DFT results

We ran HISS on Sn₄PtS₉Se (space group No. 8) and found that its computed minimum vertical band gap is 2.419 eV.
We ran DD-RSH-CAM on antisite bismuth on the neodymium sublattice in NdBi₂O₄I (space group No. 123) (remark: further charges may be stable; 4f levels left out) and found that its trap level Et − Ev (2+/0) is 0.10 eV and its trap depth Ec − Et (2+/0) is 2.35 eV.